HfZrTi2As2 [Cmmm] by r2SCAN meta-GGA -> DOS near EF (about ±0.4 eV) 0.536 states/eV per atom, energy difference ΔE with respect to the I4mm ordered configuration -0.020 meV per atom
Fr3(SO4)2 [C2/m] by r2SCAN meta-GGA -> total spin magnetic moment with spin-orbit coupling 1.00 μB per formula unit
MgZn7O8 [Cm], Nd on the Zn site (NdZn), 2a position (0.09, 0, 0.67), optimal growth conditions for forming this defect by r2SCAN with HSE06 band edges (remark: further charges may be stable) -> E_form at the VBM (q = +1) -1.44 eV, E_form at the VBM (q = 0) 1.34 eV
Ba4RhO6 [R-3c], (10-11) surface, ending in half a plane of Rh over 2 O by r2SCAN meta-GGA -> WF 3.65 eV
FePt2Al4 [R-3m] by r2SCAN meta-GGA -> Vzz(Fe) -4.91 ×10²¹ V/m², electric field gradient asymmetry η at the iron nucleus 0.17
ZrSiSe/1L MoSSe (Se side down) contact by r2SCAN+rVV10 -> unrelaxed work of separation W_sep 0.296 J m-2, sheet-to-surface distance 3.461 angstrom, contact work function 4.918 eV, sheet-induced vacuum level shift 0.788 eV
Pd4InSn [C2/m] by r2SCAN meta-GGA -> electronic DOS at the Fermi energy 0.37 per eV per atom
Ca3HoSb3 [Cc] by r2SCAN+rVV10 -> effective mass of conduction electrons along a direction inclined 17° to the reciprocal lattice vector a* 1.1 mₑ, me*[010] 1.1 mₑ, electron effective mass in a direction tilted 17 degrees from the c axis 1.9 mₑ
Pd3CuSn2 [P4/mmm] by HSE06 hybrid DFT -> ΔEf -0.47 eV/atom
tin(IV) iodate (Sn(IO3)4) [P-1], N on the O site (NO), 2i position, fractional coordinates 0.21, 0.06, 0.2 by HSE06 hybrid DFT -> acceptor ionization energy (0/−1) 1.87 eV, E_CBM - E(0/−1) 2.33 eV
Hf2Ta2C3 [C2/m], (20-1) facet, outermost layer Hf, subsurface C by r2SCAN meta-GGA -> out-of-plane displacement of outer hafnium atoms (positive away from the slab centre) -0.18 angstrom
WRh5 [P-62m], neutral W-on-Rh antisite (next to 10 Rh and 2 W), 36-atom cell by r2SCAN meta-GGA -> DOS near EF (about ±0.4 eV) 0.941 states/eV per atom
lanthanum zinc titanate (La2ZnTiO6) [P21/c] by r2SCAN meta-GGA -> Eb (hydrogenic acceptor) 16.3 meV, acceptor Bohr radius 11.3 angstrom, effective static dielectric constant seen by a point charge 38.4
Sr2Rh4PtB4 [Fmmm], (010) facet, outermost layer half a layer of Sr2Pt, subsurface 2 B by r2SCAN meta-GGA -> isotropic surface stress f (tensile positive) 1.9 N/m
CsMo3I3Cl4 [P-31c] by r2SCAN+U+rVV10 -> hole effective mass mh* in the (001) plane 9.0 mₑ, m*h,∥c 4.3 mₑ
Mg4PdAg2 [R-3m] by r2SCAN meta-GGA -> shear modulus 28.2 GPa, Young's modulus E 73.6 GPa, negative ratio of transverse to axial strain 0.31, mass per unit volume 5.20 g cm⁻³, bulk modulus −V(∂P/∂V) 63.5 GPa, A^U 0.03
SrBiO3 [C2/c], Cl on the O site (ClO), 8f site at (0.08, 0.23, 0.06), in equilibrium with the host's decomposition products by r2SCAN with HSE06 band edges (remark: further charges may be stable) -> formation energy with the Fermi level at midgap 2.29 eV
Mg8CoSn2 [C2/m] by r2SCAN meta-GGA -> volume per atom 21.4 Å^3/atom
PbCuP2O7 [P21/c] by r2SCAN+U -> total magnetic moment per atom 0.00 μ_B/atom
Nb4V2Si5 [Ibam], (010) surface, ending in half a plane of Si over NbSi by r2SCAN meta-GGA -> WF 4.29 eV
EuSn2I6 [R-3m] by r2SCAN+rVV10 -> saturation magnetization 0.22 T
LTO La2NiO4, La–Ni exchange defect, charge: 0 by r2SCAN+U (remark: ends as another defect, in which an exchanged atom lies far from the site that it was given) -> total energy change on exchanging the positions of two nearby atoms 4.30 eV
NiTeSe [Cm] by r2SCAN+rVV10 -> ΔEf -0.26 eV/atom
Ni4AuAl5 [P4/mmm] by r2SCAN meta-GGA -> absorptive part of the interband relative permittivity at 3 eV 10, absorptive part of the interband relative permittivity at 5 eV 7.6
AgZn6Ga5 [Pmmm] by r2SCAN meta-GGA -> real part of the dielectric constant at a wavelength of 633 nm -28, imaginary dielectric function ε2(633 nm) 32
Nb2Co3Ga [P63/mmc] by r2SCAN meta-GGA -> magnitude of CQ(Co) 23.2 MHz, highest Co NQR frequency 4.97 MHz, Vzz(Ga) -0.29 ×10²¹ V/m², electric field gradient asymmetry η at the gallium nucleus 0.00, magnitude of CQ(Ga) 1.20 MHz, highest Ga NQR frequency 0.599 MHz
Sc5Rh4Pt [P4/mmm] by r2SCAN meta-GGA -> real part of the dielectric constant at a wavelength of 633 nm -6.1, imaginary dielectric function ε2(633 nm) 9.9
La5MgSn3 [P63/mcm] by r2SCAN meta-GGA -> saturation magnetization 0.11 T, spin polarization ratio at the Fermi level 47 %
Li2CuW2O8 [P-1] by r2SCAN meta-GGA -> C44 53.1 GPa, C55 69.6 GPa, C66 53.6 GPa, C14 5.7 GPa, C15 -56.1 GPa, C16 29.9 GPa
CoTiWO6 [P-31c], (2-1-14) facet, outermost layer half a layer of O, subsurface O, half a layer of O and CoTiW by r2SCAN+U -> calculated E_gap at the surface 2.65 eV
zircon-type thorium germanate, electrons in the conduction band by HSE06 + spin-orbit coupling -> thermoelectric power (TEP) at 300 K with doping of 1e+18 per cubic centimetre -404 uV/K, thermoelectric power (TEP) at 300 K with doping of 1e+19 per cubic centimetre -213 uV/K, thermoelectric power (TEP) at 300 K with doping of 1e+20 per cubic centimetre -70 uV/K
NbSiSb [P4/nmm] by r2SCAN meta-GGA -> Vzz(Sb) 8.92 ×10²¹ V/m², electric field gradient asymmetry η at the antimony nucleus 0.00, magnitude of CQ(Sb) 117 MHz, highest Sb NQR frequency 35.2 MHz